First-principles data

r2SCAN predicts that the (110) TiZr3N surface (No. 12) (top layer Zr, then Zr, Zr and Zr) has a work function of 3.9 eV.

HSE06 + spin-orbit coupling predicts that CdSiAsP (No. 9) has an undoped Seebeck coefficient at 900 K of -247 uV/K.

PBEsol predicts that AuPdZr4 (No. 97) has a minimum optical phonon frequency ω_min at the Γ point (imaginary modes negative) of 96.61 cm-1.

PBEsol predicts that VWC2 (No. 25) has an average DOS within approximately ±0.2 eV of the Fermi level of 0.731 states/eV per atom, an avg. Fermi velocity vF of 3.049 10⁵ m/s, a Hill shear modulus of 204.8 GPa, a polycrystalline Young's modulus (Hill) of 513.0 GPa, a Poisson's ratio (Voigt–Reuss–Hill average) of 0.253 and an aggregate compressional wave velocity VP of 7.467 km/s.